Calculated properties

sillenite Bi12TiO20, titanium vacancy by r2SCAN with HSE06 band edges (remark: further charges may be stable) => transition level above valence band (+1/-4) 1.28 eV, transition level below conduction band (+1/-4) 2.25 eV
orthorhombic calcium metagermanate perovskite, calcium self-interstitial by DFT-HSE06 (remark: further charges may be stable) => transition level above valence band (+2/+1) 3.80 eV, transition level below conduction band (+2/+1) 0.09 eV, transition level above valence band (+1/0) 3.86 eV, transition level below conduction band (+1/0) 0.02 eV
KNaSmTaO5 (space group P4/nmm), F on O's site, site 8j at 0.02 0.02 0.67 by r2SCAN with HSE06 band edges (remark: further charges may be stable; 4f levels left out) => transition level above valence band (+1/0) 4.38 eV, transition level below conduction band (+1/0) 0.70 eV
alpha-strontium cyanamide, barium on the strontium site by r2SCAN with HSE06 band edges => transition level above valence band (0/-2) 4.80 eV, transition level below conduction band (0/-2) 0.04 eV
β-hafnium molybdate, hydrogen interstitial defect by DD-RSH-CAM (remark: further charges may be stable) => transition level above valence band (+1/0) 3.61 eV, transition level below conduction band (+1/0) 1.94 eV
Ra2SrSe3 (space group P-3m1), Li on Sr's site by DD-RSH-CAM => transition level above valence band (+3/+2) 0.81 eV, transition level below conduction band (+3/+2) 2.80 eV, transition level above valence band (+2/-1) 0.85 eV, transition level below conduction band (+2/-1) 2.75 eV
Na3AsS3 (sodium thioarsenite) (space group P2_13, No. 198), arsenic on the sodium site, 4a site at (0.31, 0.31, 0.31) by r2SCAN with HSE06 band edges (remark: further charges may be stable) => transition level above valence band (+2/0) 1.45 eV, transition level below conduction band (+2/0) 1.98 eV
Ag2 In2 S1 Se3 (space group C2, No. 5), sulfur vacancy by DD-RSH-CAM => transition level above valence band (+2/0) 0.57 eV, transition level below conduction band (+2/0) 0.98 eV
Cd3 Se1 Te2 (space group Cc, No. 9), selenium on the cadmium site, 4a site at (0.0, 0.24, 0.52) by DFT-HSE06 (remark: further charges may be stable) => transition level above valence band (+2/+1) 0.04 eV, transition level below conduction band (+2/+1) 1.43 eV, transition level above valence band (+1/0) 0.25 eV, transition level below conduction band (+1/0) 1.22 eV, transition level above valence band (0/-2) 1.38 eV, transition level below conduction band (0/-2) 0.09 eV
β-strontium imide, silicon on the nitrogen site by r2SCAN with HSE06 band edges (remark: further charges may be stable) => transition level above valence band (+3/+1) 1.65 eV, transition level below conduction band (+3/+1) 1.53 eV, transition level above valence band (+1/-1) 1.67 eV, transition level below conduction band (+1/-1) 1.51 eV
Lu1 O2 Rb1 (space group R-3m, No. 166), hydrogen interstitial defect by DFT-HSE06 => transition level above valence band (+1/-1) 3.55 eV, transition level below conduction band (+1/-1) 1.47 eV
spinel zinc gallate (space group Fd-3m, No. 227), nitrogen on the oxygen site by DFT-HSE06 (remark: further charges may be stable) => transition level above valence band (+3/+2) 0.80 eV, transition level below conduction band (+3/+2) 3.60 eV, transition level above valence band (+2/0) 1.27 eV, transition level below conduction band (+2/0) 3.13 eV, transition level above valence band (0/-1) 1.94 eV, transition level below conduction band (0/-1) 2.46 eV
Ba1 P4 Te2 (space group Pnma, No. 62), sulfur on the phosphorus site, crystallographic site 4c, frac. coords. [0.1, 0.25, 0.67] by DFT-HSE06 => transition level above valence band (+1/-1) 1.02 eV, transition level below conduction band (+1/-1) 0.69 eV
cubic perovskite barium zirconate, hydrogen interstitial defect by r2SCAN with HSE06 band edges => transition level above valence band (+1/-1) 3.90 eV, transition level below conduction band (+1/-1) 0.79 eV
O8 Sr2 Ti3 (space group C2/m, No. 12), niobium on the titanium site, Wyckoff position 4h (0, 0.27, 0.5) by DD-RSH-CAM (remark: further charges may be stable) => transition level above valence band (+1/0) 4.45 eV
Cd4 Mg1 S5 (space group R3m, No. 160), sulfur on the cadmium site, 3a site at (0, 0, 0.4) by r2SCAN+rVV10 with HSE06 band edges => transition level above valence band (+2/+1) 0.14 eV, transition level below conduction band (+2/+1) 2.25 eV, transition level above valence band (+1/0) 0.60 eV, transition level below conduction band (+1/0) 1.79 eV, transition level above valence band (0/-2) 1.61 eV, transition level below conduction band (0/-2) 0.78 eV